DFT results

When double perovskite NiMnSc2O6 is calculated with r2SCAN+U, the average spin moment per Ni atom including induced moments is 2 Bohr magnetons and the average spin moment per Mn atom including induced moments is 3 Bohr magnetons. When Be2CuGaSe4 (I-42m) is calculated with MACE-MPA-0+D3(BJ) (machine-learned potential), the V/N is 19.2 Å³/atom. We ran r2SCAN+rVV10 on cubic CdS (110) covered by trigonal SiO2 (01-11) and found that its shortest interatomic distance across the interface is 2.03 Å. We ran r2SCAN+D3(BJ) on indium monosulfide (InS) (Pnnm) (+1% biaxial strain in the (001) plane) and found that its wavenumber of the lowest-lying optical phonon at the Brillouin zone centre (negative if imaginary) is 43.02 cm^-1, its mean electronic dielectric constant ε_∞ is 8.269 and its long-wavelength index of refraction (isotropic average) is 2.876. When monoclinic zinc metasilicate pyroxene is calculated with r²SCAN, the lattice vibrational free energy at 50 K is 86 meV/atom, the lattice vibrational free energy at 100 K is 84 meV/atom, the lattice vibrational free energy at 200 K is 76 meV/atom, the lattice vibrational free energy at 298 K is 62 meV/atom, the lattice vibrational free energy at 600 K is -14 meV/atom and the lattice vibrational free energy at 1000 K is -167 meV/atom. We ran r²SCAN on Va_Ag-mediated Pt_Ag diffusion in silver (Ag) and found that its energy barrier for three-dimensional migration is 1.20 eV, its highest transition state energy for dopant hopping is 1.20 eV, its activation energy of the diffusion coefficient is 2.04 eV, its formation energy of a vacancy is 0.86 eV and its E_b(sol–vac) (attraction positive) is 0.02 eV. In experiments on Ag (Fm-3m), the activation energy of diffusion is 2.44 eV (for Pt). When Mg3RhGa2 (Immm) is calculated with r²SCAN, the L* (CIELAB colour) is 78, the CIE 1976 a* coordinate is 4, the b* is 4 and the C*_ab is 6. When hole carriers in defect chalcopyrite cadmium thiogallate (I-4) is calculated with HSE06+SOC, the thermoelectric power at 900 K and a carrier density of 1e+18 cm⁻³ is 801 μV K⁻¹, the thermoelectric power at 900 K and a carrier density of 1e+19 cm⁻³ is 602 μV K⁻¹, the thermoelectric power at 900 K and a carrier density of 1e+20 cm⁻³ is 404 μV K⁻¹ and the thermoelectric power at 900 K and a carrier density of 1e+21 cm⁻³ is 212 μV K⁻¹. We ran MACE-MPA-0 (machine-learned potential) on a neutral Co-on-Mn antisite in MnRhCoZn (F-43m) (32-atom cell, from the pure elements) and found that its E_form is 0.61 eV. We ran r²SCAN on 4H-SiC (000-1) contacted by HfW2 and found that its interface energy E_int is 0.62 J/m^2. We ran r²SCAN on KMg2AlF8 (C2/m) and found that its E_hull is 100 meV/atom, its energy of cohesion is 4.89 eV per atom and its ρ is 2.79 g/cm^3. When Co2CrGa (111) (Fm-3m) (Cr-terminated, with Co beneath and, on the other side, Co-terminated, with Ga beneath) is calculated with r²SCAN, the mean surface excess energy per unit area is 2.52 J/m^2 and the half the trace of the mean surface stress tensor (tensile positive) is -1.3 N/m. We ran r²SCAN on Na4BeN2 (R-3m) and found that its ρ is 2.11 g/cm^3, its energy above the lowest-energy combination of other phases is 97 meV/atom and its energy of cohesion is 2.78 eV per atom. When Ag5InF8 (I-4) is calculated with r²SCAN, the average net Bader charge per Ag atom is 0.76 e, the average net Bader charge per In atom is 2.20 e and the average net Bader charge per F atom is -0.75 e. When the (001) surface of Sr2NiWO6 (I4/m) (ending in half a plane of Sr2O2 over NiWO4) is calculated with r2SCAN+U, the outward relaxation of surface O atoms relative to the slab center is 0.01 Å and the outward relaxation of surface Sr atoms relative to the slab center is -0.37 Å. When holes in TiRuSi (Pnma) is calculated with r2SCAN+SOC (remark: The undoped crystal's own electrons and holes change the coefficient by 10 μV/K or more up to 10²¹ per cm³ at 300 K, up to 10²¹ at 600 K and up to 10²¹ at 900 K, and the second set's often at heavier doping and lower temperature too. Those values, of which some even have their sign reversed, hang on the overlap, and on giving electrons and holes the same relaxation time. HSE06 gives these bands no gap), the thermoelectric power at 900 K and a carrier density of 1e+18 cm⁻³ is -22 μV K⁻¹, the thermoelectric power at 900 K and a carrier density of 1e+19 cm⁻³ is -22 μV K⁻¹, the thermoelectric power at 900 K and a carrier density of 1e+20 cm⁻³ is -19 μV K⁻¹ and the thermoelectric power at 900 K and a carrier density of 1e+21 cm⁻³ is 12 μV K⁻¹. We ran r²SCAN on La2Pd5Zn2 (P4/mmm) and found that its bare plasma frequency ω_pl is 4.34 eV, its rms Fermi velocity ⟨v_F²⟩^(1/2) is 5.56 ×10⁵ m/s, its ρ_0 × λ is 15.9 ×10⁻¹⁶ Ω m², its minimum plasma frequency is 4.33 eV, its maximum plasma energy ħω_p is 4.35 eV and its ρλ product along the best axis is 15.5 ×10⁻¹⁶ Ω m². We ran r2SCAN+U+rVV10 on Cs3Tl3VBr8 (R-3m) and found that its electron effective mass is 0.61 m0. When C26H24N2O4 (P-1) is calculated with r2SCAN+rVV10, the hole effective mass at 2° from [1−11] is 2.2 m0, the hole effective mass at 8° from [110] is 7.3 m0 and the hole effective mass at 23° from [1−1−1] is 13 m0. When Sr2O(CN2) (R-3m) is calculated with a learned potential, harmonic, on a structure that the potential relaxed and DFT didn't, the lowest zone-center optical phonon frequency (MLIP, imaginary shown as negative) is 77 cm^-1, the highest Γ-point phonon frequency without LO-TO splitting (machine-learning potential) is 2123 cm^-1, the phonon ω_min over cell-doubling q (ML potential, < 0 if imaginary) is 17 cm^-1, the largest imaginary phonon frequency from a machine-learning potential (given as negative, 0 if none) is 0 cm^-1, the MLIP maximum phonon frequency is 2223 cm^-1 and the average phonon frequency from a machine-learning interatomic potential is 423 cm^-1. When Zr4CuGe (P4/mcc) (spin-orbit: if heavy) is calculated with r2SCAN with the coupling to phonons, the electronic heat capacity coefficient calculated with r2SCAN, after any correction for spin-orbit interaction is 33.30 mJ/(mol K²). We ran HSE06 on K2AsF5 (I4mm) and found that its heat of formation is -2.55 eV per atom. We ran r²SCAN on La2Rh3IrGa4 (P-4m2) and found that its mean imaginary dielectric constant ε₂ due to interband transitions at wavelengths of 800 to 2500 nm is 39. When weberite-type La3TaO7 (Cmcm) is calculated with r²SCAN, the hole effective mass along the a axis is 1.1 m0, the c-axis hole effective mass is 4.5 m0 and the b-axis hole mass m_h,b is 5.3 m0.